Calculated properties

Ag6InGa2 [P-1] / DFT-r2SCAN / CIELAB lightness L*: 88 / CIELAB red-green coordinate a*: 0.00 / b* value: 1 / CIELAB chroma C*: 1
CsRb2PbBr5 [Immm] / r2SCAN+rVV10 shifted to the HSE06 gap / refractive index along the a axis at 589 nm: 1.96 / refractive index n along [010] at λ = 589 nm: 1.82 / refractive index at 589 nm for light polarized along c: 1.84
Co6CaGe6 [Immm] / DFT-r2SCAN / mean Bader basin volume V_Bader of Ca: 11.4 Å3 / mean Bader basin volume V_Bader of Co: 11.8 Å3 / mean Bader basin volume V_Bader of Ge: 15.5 Å3
α-Zr [P63/mmc] / DFT-r2SCAN (remark: without LO-TO splitting) / highest Γ-point phonon frequency: 145 cm^-1
In5Au2Sr [Immm] / DFT-r2SCAN / heat of formation: -0.4 eV atom⁻¹
a-Al2O3-BaO-SiO2 (32 mol% BaO and 8 mol% SiO2, balance Al2O3) / r2SCAN+rVV10 (remark: a learned potential made the glass) / gravimetric density: 3.592 g/cm3 / Young's modulus: 91.084 GPa / average cation CN: 4.912 / mean bond length: 2.102 Å / ΔE_f: -3.233 eV atom⁻¹
LaScTcO6 [C2] / DFT-r2SCAN / electron band mass: 6.00 m0
Si2C2H3Cl5 [P-1] / DFT-r2SCAN / bulk modulus B: 5 GPa
PaGeSe [I4/mmm] / DFT-HSE06 / computed band gap: 0.0 eV
Cl [P21/c] / rev-vdW-DF2 / modulus of rigidity (Hill average): 5.28 GPa / E_Hill: 13.52 GPa / VRH Poisson's ratio: 0.280
TbRh2Si2 [I4/mmm] / DFT-r2SCAN / interband ε_2 at 0.5 eV: 44 / interband ε_2 at 0.75 eV: 38 / interband ε_2 at 1 eV: 36 / interband ε_2 at 1.25 eV: 24 / interband ε_2 at 1.5 eV: 22 / interband ε_2 at 2 eV: 17
Pt3Ca2O8 [R-3m], T = 300 K / DFT-r2SCAN / median group velocity v_g of the heat carriers in the most thermally resistive direction: 2.0 km/s / median τ of heat-carrying phonons along the direction of lowest κ: 69 ps